Calculated properties

formula  symmetry  theory  result  expt.
Ag3PuCl6  R-3  r²SCAN+U  energy above hull 31 meV/atom; density 4.93 g/cm³  -
Cu5F8  C2/m  r²SCAN+U  energy above hull 109 meV/atom; density 5.02 g/cm³  -
ThVO4F  C2/m  r2SCAN meta-GGA  energy above hull 0.0 meV/atom; cohesive energy 6.71 eV/atom; density 5.27 g/cm³; formation energy with spin-orbit coupling -3.442 eV/atom  -
K2RhS2  Immm  r2SCAN meta-GGA  energy above hull 30 meV/atom; cohesive energy 3.59 eV/atom; density 3.38 g/cm³  -
MgCd2F6  P42/mnm  r2SCAN meta-GGA  energy above hull 42 meV/atom; cohesive energy 3.91 eV/atom; density 4.90 g/cm³  -
Sc2Pd2BiSb  Pm  r2SCAN meta-GGA  energy above hull 1 meV/atom; cohesive energy 4.54 eV/atom; density 8.01 g/cm³; formation energy with spin-orbit coupling -1.000 eV/atom  -
C10H22PPt  P-1  r²SCAN+rVV10  energy above hull 97 meV/atom; cohesive energy 4.21 eV/atom; density 2.13 g/cm³; formation energy with spin-orbit coupling -0.147 eV/atom  -
GeNb2O6  R3  r2SCAN meta-GGA  energy above hull 72 meV/atom; cohesive energy 6.23 eV/atom; density 4.79 g/cm³  -
Fr2LiGa3F12  R-3m  r2SCAN meta-GGA  energy above hull 0.0 meV/atom; density 5.47 g/cm³; formation energy with spin-orbit coupling -3.029 eV/atom  -
Bi2Cu2O2TeS  P4mm  r2SCAN meta-GGA  energy above hull 20 meV/atom; cohesive energy 3.59 eV/atom; density 8.57 g/cm³; formation energy with spin-orbit coupling -0.572 eV/atom  -
KCd2MoF8  P2/m  r²SCAN+U  energy above hull 59 meV/atom; density 4.58 g/cm³  -
KHICl  Pm  r²SCAN+rVV10  energy above hull 57 meV/atom; cohesive energy 2.63 eV/atom; density 2.39 g/cm³; formation energy with spin-orbit coupling -1.112 eV/atom  -
Sr2SnS4  Ama2  r²SCAN+rVV10  energy above hull 20 meV/atom; cohesive energy 4.46 eV/atom; density 3.75 g/cm³; formation energy with spin-orbit coupling -1.647 eV/atom  Sr2SnS4 (orthorhombic): density 3.76 g/cm³ (X-ray density)
SiS2  P2_1/c  r²SCAN+rVV10  energy above hull 0.0 meV/atom; cohesive energy 4.41 eV/atom; density 2.18 g/cm³  SiS2 (Ibam): cohesive energy 4.21 eV per atom (heats of formation), density 2020 kg/m³, or 2.02 g/cm³ (298 K)
AgAuAl2O4  P-6m2  r2SCAN meta-GGA  energy above hull 11 meV/atom; cohesive energy 5.24 eV/atom; density 7.93 g/cm³; formation energy with spin-orbit coupling -2.131 eV/atom  -
ordered Na0.5Li0.5Br  I-42d  r²SCAN+rVV10  energy above hull 74 meV/atom; cohesive energy 3.12 eV/atom; density 2.74 g/cm³  -
ZnAlF5  Immm  r2SCAN meta-GGA  energy above hull 43 meV/atom; cohesive energy 4.63 eV/atom; density 3.87 g/cm³  -
BeMoF5  C2/c  r²SCAN+U  energy above hull 14 meV/atom; density 3.58 g/cm³  -
C5H5NCl2  P2_1/m  r²SCAN+rVV10  energy above hull 236 meV/atom; cohesive energy 4.62 eV/atom; density 1.65 g/cm³  -
La2OSeCl2  Pmc21  r2SCAN meta-GGA  energy above hull 80 meV/atom; cohesive energy 5.59 eV/atom; density 5.15 g/cm³  -
Sr2CdReO6  C2/m  r2SCAN meta-GGA  energy above hull 29 meV/atom; cohesive energy 5.24 eV/atom; density 6.94 g/cm³; formation energy with spin-orbit coupling -2.313 eV/atom  -
Ra2SrRhO6  Fm-3m  r2SCAN meta-GGA  energy above hull 0.0 meV/atom; cohesive energy 4.86 eV/atom; density 7.65 g/cm³; formation energy with spin-orbit coupling -2.137 eV/atom  -
Tl3U2PuS6  C2/m  r²SCAN+rVV10  energy above hull 39 meV/atom; cohesive energy 4.83 eV/atom; density 7.86 g/cm³; formation energy with spin-orbit coupling -1.339 eV/atom  -
Na3BiMg2O6  C2/m  r2SCAN meta-GGA  energy above hull 0.0 meV/atom; cohesive energy 4.19 eV/atom; density 5.09 g/cm³; formation energy with spin-orbit coupling -1.986 eV/atom  -
C8H7IO3  P-1  r²SCAN+rVV10  energy above hull 222 meV/atom; cohesive energy 4.95 eV/atom; density 2.18 g/cm³; formation energy with spin-orbit coupling -0.311 eV/atom  -
Ba2HCl2F  P4/nmm  r2SCAN meta-GGA  energy above hull 0.0 meV/atom; cohesive energy 4.40 eV/atom; density 4.33 g/cm³  -